Computed values

CaY2Bi2 (P4/mbm) by r2SCAN+rVV10 -> number of electrons in occupied 4d states per Y atom 2.1, occupied Y 4d band centre relative to EF -2.02 eV, number of electrons in occupied 6s states per Bi atom 1.6, occupied Bi 6s band centre relative to EF -11.23 eV, number of electrons in occupied 6p states per Bi atom 4.0, occupied Bi 6p band centre relative to EF -2.79 eV
LaPS4 (I41/acd), Zr on La's site, site 8a at 0 0.25 0.38, in the growth that favours it most by r2SCAN+rVV10 with HSE06 band edges -> E_form at the VBM (q = +1) -0.88 eV, E_form at the VBM (q = 0) 1.52 eV, E_form at the VBM (q = -1) 4.24 eV, E_form at the VBM (q = -2) 7.63 eV, E_form at the VBM (q = -3) 10.64 eV